First-principles data

crystal, space group, system, measured, method, remark, result
cubic C1 Mo1, F-43m, -, "C1 Mo1 (phase not stated): Sommerfeld coefficient = 4.4 mJ/(mol K²) (nearly stoichiometric, composition closest to 1:1)", PBEsol+DMFT, -, electronic heat capacity coefficient γ 3.498 mJ/(mol K²)
orthorhombic As1 La1 Rh2, Cmcm, -, -, DFT (r2SCAN), -, energy above hull 0.0 meV/atom; cohesive energy 5.43 eV/atom; states at Fermi level 0.41 per eV per atom; unenhanced Sommerfeld coefficient 3.92 mJ/(mol K²); density 8.97 g/cm³
cubic Al1 Fe1 Hf1 Ir1, F-43m, -, -, DFT (r2SCAN), -, isochoric heat capacity (50 K) 17.6 J/(mol K); isochoric heat capacity (100 K) 51.6 J/(mol K); isochoric heat capacity (200 K) 82.0 J/(mol K); isochoric heat capacity (298 K) 91.2 J/(mol K); isochoric heat capacity (600 K) 97.6 J/(mol K); isochoric heat capacity (1000 K) 98.8 J/(mol K)
hexagonal Al5 O8, P6₃mc, -, -, DFT (r2SCAN), -, vibrational entropy (50 K) 3 J/(mol K); vibrational entropy (100 K) 18 J/(mol K); vibrational entropy (200 K) 82 J/(mol K); vibrational entropy (298 K) 155 J/(mol K); vibrational entropy (600 K) 335 J/(mol K); vibrational entropy (1000 K) 489 J/(mol K)
orthorhombic N1 S2 Sc4, Cmmm, -, -, DFT (r2SCAN), -, energy above hull 89 meV/atom; cohesive energy 5.58 eV/atom; states at Fermi level 0.40 per eV per atom; unenhanced Sommerfeld coefficient 6.58 mJ/(mol K²); density 3.44 g/cm³
tetragonal In1 La2 Pd1, P4/mmm, -, -, DFT (r2SCAN), -, energy above hull 68 meV/atom; cohesive energy 4.28 eV/atom; states at Fermi level 0.76 per eV per atom; unenhanced Sommerfeld coefficient 7.16 mJ/(mol K²); density 7.47 g/cm³
tetragonal Au1 Ba2 Cu1 O4, P4/mmm, under biaxial strain of -2% in the (100) plane, -, PBEsol+DMFT, -, electronic heat capacity coefficient γ 20.928 mJ/(mol K²)
Hg3Te2S, Imm2, -, -, r2SCAN+rVV10, -, energy above hull 29 meV/atom; cohesive energy 1.88 eV/atom; states at Fermi level 0.006 per eV per atom; unenhanced Sommerfeld coefficient 0.084 mJ/(mol K²); density 7.83 g/cm³; formation energy with spin-orbit coupling -0.174 eV/atom
monoclinic La3 N6 Np1 Y2, C2/m, -, -, DFT (r2SCAN), -, energy above hull 14 meV/atom; cohesive energy 6.10 eV/atom; states at Fermi level 0.19 per eV per atom; unenhanced Sommerfeld coefficient 5.3 mJ/(mol K²); density 7.68 g/cm³; formation energy with spin-orbit coupling -1.673 eV/atom
Li6CuB4O10, P-1, -, -, DFT (r2SCAN), -, vibrational entropy (50 K) 13 J/(mol K); vibrational entropy (100 K) 59 J/(mol K); vibrational entropy (200 K) 176 J/(mol K); vibrational entropy (298 K) 290 J/(mol K); vibrational entropy (600 K) 561 J/(mol K); vibrational entropy (1000 K) 800 J/(mol K)
SnWO4, P21/c, -, -, DFT (r2SCAN), -, isochoric heat capacity (50 K) 28.8 J/(mol K); isochoric heat capacity (100 K) 58.2 J/(mol K); isochoric heat capacity (200 K) 95.4 J/(mol K); isochoric heat capacity (298 K) 115.2 J/(mol K); isochoric heat capacity (600 K) 138.6 J/(mol K); isochoric heat capacity (1000 K) 145.2 J/(mol K)
Sc2Co3Ga, P63/mmc, -, -, PBEsol+DMFT, -, electronic heat capacity coefficient γ 19.596 mJ/(mol K²)
orthorhombic Cu1 Pd3 Zn1(001) surface, Cmcm, thickness t = 8.1 Å, -, PBEsol+DMFT, "doubtful: differences from other cells or methods may come from unequal k-meshes, smearings or other settings", electronic heat capacity coefficient γ 4.035 mJ/(mol K²)
orthorhombic Ca1 Li1 P1, Pnma, temperature: 300, -, "self-consistent phonons (a learned potential corrected by r2SCAN, on DFT's structure as the potential relaxed it when warm)", -, "vibrational entropy at 300 K by SCPH in a potential corrected to r2SCAN 72.3 J/(mol K); temperature from which it is stable by SCPH in a potential corrected to r2SCAN 0.0 K; anharmonicity σ, without zero-point motion, at 300 K by SCPH in a potential corrected to r2SCAN 0.20"
Heusler NbCo2Al, Fm-3m, +4.5% shear strain between [001] and [110], -, PBEsol+DMFT, -, electronic heat capacity coefficient γ 27.408 mJ/(mol K²)
AuGaHfO3, P21/c, -, -, "PET-MAD, harmonic, at constant volume, on a structure that the potential relaxed and DFT didn't", -, harmonic heat capacity at 298 K by a learned potential 120.0 J/(mol K)
orthorhombic Al1 Ir1 La1, Pnma, -, -, DFT (r2SCAN), -, energy above hull 0.0 meV/atom; cohesive energy 5.77 eV/atom; states at Fermi level 0.61 per eV per atom; unenhanced Sommerfeld coefficient 4.32 mJ/(mol K²); density 9.43 g/cm³; formation energy with spin-orbit coupling -0.876 eV/atom
MoGe, Pnma, -, -, PBEsol+DMFT, -, electronic heat capacity coefficient γ 1.206 mJ/(mol K²)
tetragonal Pd9 Sc2 Sn1, P4/mmm, -, -, DFT (r2SCAN), -, energy above hull 0.0 meV/atom; cohesive energy 4.76 eV/atom; states at Fermi level 0.48 per eV per atom; unenhanced Sommerfeld coefficient 13.6 mJ/(mol K²); density 10.22 g/cm³; formation energy with spin-orbit coupling -0.741 eV/atom
HfNTe, Pmmn, -, -, r2SCAN+rVV10, -, energy above hull 90 meV/atom; cohesive energy 5.98 eV/atom; states at Fermi level 0.28 per eV per atom; unenhanced Sommerfeld coefficient 1.95 mJ/(mol K²); density 7.57 g/cm³; formation energy with spin-orbit coupling -1.320 eV/atom
monoclinic Au3 Ba1 Si2, C2/m, -, -, DFT (r2SCAN), -, energy above hull 16 meV/atom; cohesive energy 4.10 eV/atom; states at Fermi level 0.24 per eV per atom; unenhanced Sommerfeld coefficient 3.36 mJ/(mol K²); density 9.65 g/cm³; formation energy with spin-orbit coupling -0.514 eV/atom
orthorhombic Cr5 Ni1, Cmmm, -, -, PBEsol+DMFT, -, electronic heat capacity coefficient γ 20.160 mJ/(mol K²)
amorphous hafnium niobium oxide (Hf₀.₉₅Nb₀.₀₅O₂.₀₂₅), -, -, -, r2SCAN+rVV10, a learned potential made the glass, vibrational entropy at 300 K 2.41 k_B per atom; zero-point energy 68.1 meV/atom
ErOs2Si2, I4/mmm, -, -, DFT (r2SCAN), 4f levels left out, energy above hull 0.0 meV/atom; states at Fermi level 0.52 per eV per atom; unenhanced Sommerfeld coefficient 6.10 mJ/(mol K²); density 12.2 g/cm³; formation energy with spin-orbit coupling -0.786 eV/atom
rhombohedral As1 Cd1 K4 P1, R3m, -, -, PET-OMAD-S (machine-learned potential), -, mean linear thermal expansion coefficient at 300 K 32.73 10⁻⁶/K; thermal expansion coefficient across the c axis at 300 K 20.51 10⁻⁶/K; thermal expansion coefficient along the c axis at 300 K 57.17 10⁻⁶/K; mean Grüneisen parameter at 300 K 1.391; heat capacity at constant pressure at 300 K 176.40 J/(mol K); entropy at 298.15 K 316.47 J/(mol K)
LaCo4Ga, P6/mmm, -, -, DFT (r2SCAN), -, energy above hull 96 meV/atom; cohesive energy 4.41 eV/atom; states at Fermi level 0.71 per eV per atom; unenhanced Sommerfeld coefficient 10.08 mJ/(mol K²); density 8.06 g/cm³
B8 AlAs, -, -, "AlAs (cubic, F-43m): standard entropy = 60.2 J/(mol K) (298 K)", DFT (r2SCAN), -, vibrational entropy (50 K) 4.4 J/(mol K); vibrational entropy (100 K) 17.8 J/(mol K); vibrational entropy (200 K) 43.0 J/(mol K); vibrational entropy (298 K) 60.8 J/(mol K); vibrational entropy (600 K) 94.2 J/(mol K); vibrational entropy (1000 K) 119.4 J/(mol K)
Y2Ni2Ir, C2/c, -, -, DFT (r2SCAN), -, energy above hull 38 meV/atom; cohesive energy 5.48 eV/atom; states at Fermi level 0.62 per eV per atom; unenhanced Sommerfeld coefficient 7.25 mJ/(mol K²); density 9.06 g/cm³; formation energy with spin-orbit coupling -0.549 eV/atom
rhombohedral Au1 S8 Sn3 Tl2, R3m, -, -, r2SCAN+rVV10, -, energy above hull 115 meV/atom; cohesive energy 3.46 eV/atom; states at Fermi level 0.33 per eV per atom; unenhanced Sommerfeld coefficient 10.8 mJ/(mol K²); density 5.23 g/cm³; formation energy with spin-orbit coupling -0.324 eV/atom
orthorhombic Ga1 Pt3 Rh1, Cmcm, -, -, DFT (r2SCAN), -, energy above hull 57 meV/atom; cohesive energy 5.39 eV/atom; states at Fermi level 0.80 per eV per atom; unenhanced Sommerfeld coefficient 9.50 mJ/(mol K²); density 17.1 g/cm³; formation energy with spin-orbit coupling -0.311 eV/atom
Ca5(PO4)3, P63/m, -, -, DFT (r2SCAN), -, energy above hull 39 meV/atom; cohesive energy 5.81 eV/atom; states at Fermi level 0.05 per eV per atom; unenhanced Sommerfeld coefficient 2.4 mJ/(mol K²); density 3.04 g/cm³
monoclinic Co1 La2 Ru1, P2₁/m, -, -, DFT (r2SCAN), -, energy above hull 165 meV/atom; cohesive energy 4.80 eV/atom; states at Fermi level 0.67 per eV per atom; unenhanced Sommerfeld coefficient 6.36 mJ/(mol K²); density 7.33 g/cm³